{"formula": "RuPt", "sg": "P4/mmm", "xc": "vdW-DF-cx", "softest optical mode frequency at q = 0 (negative if unstable) [1/cm]": 156.1}
{"formula": "Ni(NO3)3", "sg": "#46", "xc": "r2SCAN+U", "average Ni vibrational frequency ωav [1/cm]": 236, "average N vibrational frequency ωav [1/cm]": 879, "average O vibrational frequency ωav [1/cm]": 477}
{"formula": "F-43m CdS(110) on Pbcn MgTe2O5(001)", "xc": "r2SCAN+rVV10", "W_sep [J/m^2]": 0.33, "closest atomic contact across the interface [angstrom]": 2.37, "interface dipole (ID) [eV]": 0.94}
{"formula": "CaAl2As2", "sg": "R-3m", "case": "at 600 K", "xc": "r²SCAN", "phonon frequency below which 50% of the heat is carried for a grain size of 100 nm [1/cm]": 95, "phonon frequency below which 90% of the heat is carried for a grain size of 100 nm [1/cm]": 151}